Ga4CdON4 in No. 160
functional: r2SCANh
M_tot per f.u.: 0.00 μB